First-principles data

formula	space group	case	method	remark	result
AgNiSr	No. 11	-	DFT-r2SCAN	the magnetic order is undecided	net magnetic moment 0.2 μB/atom
HSeF	No. 1	-	r2SCAN+rVV10	-	reflectance (450 nm) 29 %; reflectance (550 nm) 35 %; reflectance (633 nm) 38 %; reflectance (650 nm) 37 %
Al3Ir2Sr	No. 63	-	DFT-r2SCAN	-	elastic constant (C44) 75.2 GPa; elastic constant (C55) 48.5 GPa; elastic constant (C66) 39.7 GPa
Cu2Ge	No. 139	-	DFT-r2SCAN	-	colour CIELAB (L*) 83; colour CIELAB (a*) 0.00; colour CIELAB (b*) 3; colour CIELAB (C*) 3
FeCrVGe	No. 216	-	DFT-r2SCAN	-	formation energy -0.1 eV/atom
MgSiAsP	No. 9	aluminum-on-silicon substitution	r2SCAN with HSE06 band edges	-	transition level above valence band (0/-1) 0.05 eV; transition level below conduction band (0/-1) 1.82 eV
CdHgPt	No. 189	-	DFT-r2SCAN	-	shear modulus 24 GPa; Young's modulus 68 GPa
cubic HfC(100) on hexagonal Hf(10-10)	-	-	r2SCAN+rVV10	-	work of separation 3.32 J/m²; shortest distance across 2.24 Å; contact potential 0.204 eV
KSrN3H6	No. 14	-	DFT-r2SCAN	-	energy above hull 0.0 meV/atom; cohesive energy 3.38 eV/atom; density 2.20 g/cm³
In15Sc4Y	No. 123	-	DFT-r2SCAN	-	mean interband ε2 from 800 to 2500 nm 35
HfS2 on ZrNCl	-	-	r2SCAN+rVV10	-	binding energy 12.96 meV/Å²; spacing 3.319 Å; interface dipole 0.067 eV
AgCdInS3	Cm	-	r2SCAN+rVV10	-	density 4.86 g/cm³; energy above competing phases 20 meV/atom; cohesive energy 3.34 eV/atom
RhRu5	No. 8	-	DFT-r2SCAN	-	resistivity times mean free path along worst axis 7.59 ×10⁻¹⁶ Ω m²
EuPbBr4	No. 166	-	r2SCAN+rVV10	-	electrons per atom (filled shells, Br 4p) 5.4; band centre from the Fermi level (filled shells, Br 4p) -4.61 eV
VZn2BiO6	No. 2	interstitial hydrogen	r2SCAN with HSE06 band edges	-	transition level above valence band (+1/0) 3.09 eV; transition level below conduction band (+1/0) 0.96 eV
KCuSe3	C2/c	-	r2SCAN+rVV10	-	mean Bader basin volume (K) 20.6 Å³; mean Bader basin volume (Cu) 13.4 Å³; mean Bader basin volume (Se) 28.7 Å³
MoK2F6	No. 164	-	DFT (LDA)	-	density of states within about 0.2 eV of the Fermi level 0.786 states/eV per atom; spin polarisation near the Fermi level 100 %; largest spin moment on one atom 1.587 μB
SmOF (samarium oxyfluoride)	No. 166	hole carriers	r2SCAN + SOC	-	highest power factor over relaxation time (300 K) 18 ×10¹⁰ W/(m K² s); highest power factor over relaxation time (600 K) 31 ×10¹⁰ W/(m K² s); highest power factor over relaxation time (900 K) 36 ×10¹⁰ W/(m K² s)
As16S17	P1	V on As's site	the study of a defect (r2SCAN+rVV10, along one configuration coordinate)	-	width of the defect's emission band at half its height, at 300 K 0.39 eV; defect's Huang-Rhys factor 32.3
HgTlI	No. 129	-	r2SCAN+rVV10	-	field gradient's asymmetry (Tl) 0.00; field gradient Vzz (I) -0.47 ×10²¹ V/m²; field gradient's asymmetry (I) 0.00; quadrupole coupling size (I) 7.76 MHz; highest NQR line (I) 2.33 MHz
In3AlO6	R-3	O vacancy, site 18f at 0.02 0.2 0.4	DD-RSH-CAM	further charges may be stable	transition level above valence band (+2/+1) 3.65 eV; transition level below conduction band (+2/+1) 0.90 eV; transition level above valence band (+1/0) 3.69 eV; transition level below conduction band (+1/0) 0.85 eV
AlHf3	No. 223	keeping the Nb3Al lattice	r2SCAN+D3(BJ)-ATM	-	density of states within about 0.2 eV of the Fermi level 0.931 states/eV per atom
ZnZr2Sc	No. 139	-	DFT-r2SCAN	-	nearest neighbours (Sc–Zn) 2.89 Å; nearest neighbours (Zr–Zn) 2.92 Å; nearest neighbours (Zr–Zr) 3.17 Å
In3S2	No. 166	-	PET-OMat-S (machine-learned potential)	-	lowest optical phonon at the zone centre (negative if imaginary) 37.05 cm⁻¹
RhCrP	No. 62	-	DFT-r2SCAN	-	log moment slope with log volume 0.80; hydrostatic bulk modulus 179 GPa
NiCoW2Si2	No. 166	-	DFT-PBEsol	-	bulk modulus 212 GPa
BaH2I	No. 38	-	r2SCAN + SOC	-	valence spin splitting 4 meV; conduction spin splitting 0.00 meV
Ni3V2O8 (nickel orthovanadate)	No. 64	-	r2SCAN+U	-	compliances at 0 K (S11) 5.80 1/TPa; compliances at 0 K (S22) 5.14 1/TPa; compliances at 0 K (S33) 5.52 1/TPa; compliances at 0 K (S12) -1.51 1/TPa; compliances at 0 K (S13) -1.64 1/TPa; compliances at 0 K (S23) -1.48 1/TPa
3C-silicon carbide	No. 216	diffusion of silicon-site arsenic via silicon vacancies, q=+1	DFT-r2SCAN	With closed shells: In r2SCAN the search met a form with two or more host atoms on other elements' sites, 2.7 eV under the path's top; only the highest hops were relaxed with spin polarisation; At the saddle of hop 3, ⟨S²⟩ is above 1, so a quintet or higher spin is mixed in too; At the saddle of hop 3 the triplet is lower still, by 0.04 eV, so the defect may change its spin there; At the saddle of hop 2, ⟨S²⟩ is above 1, so a quintet or higher spin is mixed in too; At the saddle of hop 2, a fresh start with opposite moments came out 0.13 eV above the relaxed run, with a largest force of 0.38 eV/Å	top of the highest hop in which the guest moves 6.18 eV
CaSb4Te7	No. 164	negative charge carriers (e⁻)	HSE06 + SOC	-	Seebeck coefficient at 300 K (doping 1e+18 per cm³) -261 μV/K; Seebeck coefficient at 300 K (doping 1e+19 per cm³) -88 μV/K; Seebeck coefficient at 300 K (doping 1e+20 per cm³) -21 μV/K
CuGaSeS	I212121	S on Se's site, in the growth that favours it most	r2SCAN with HSE06 band edges	-	formation energy with Fermi level at valence band top (charge 0) 0.00 eV
GaFe8Zn3O16	No. 6	-	r2SCAN+U	-	rms displacement at 298 K (Zn, a) 0.074 Å; rms displacement at 298 K (Zn, b) 0.073 Å; rms displacement at 298 K (Zn, c) 0.074 Å; rms displacement at 298 K (Fe, a) 0.071 Å; rms displacement at 298 K (Fe, b) 0.067 Å; rms displacement at 298 K (Fe, c) 0.069 Å